First-principles data

We ran r²SCAN on Ca2HfTiO6 (I4/m, no. 87) (ε_[100] = +1.6%, uniaxial) and found that its atomic volume is 12.1 Å³/atom.
We ran r2SCAN+U+rVV10 on Sn2VO6 (Pnnm, no. 58) and found that its atomic volume is 11.2 Å³/atom.